Computed values

[r2SCAN+U] Ag₂Mn₃O₁₄P₄ [P1̄]: net moment per formula unit = 0.00 μB
[DFT (r2SCAN)] PtSc₄Zn₃ [Pmmm]: net moment per formula unit = 0.00 μB
[DFT (r2SCAN)] BeO [F-43m]: net moment per formula unit = 0.00 μB
[DFT (r2SCAN)] Be₃CoNi [Cmcm]: net moment per formula unit = 0.00 μB